Calculated properties

- CrFe14Co in Cmmm, No. 65: r²SCAN + spin-orbit coupling orbital moment per Co atom (M ∥ c) 0.061 Bohr magnetons, mL(Co) with spins along the a direction 0.064 Bohr magnetons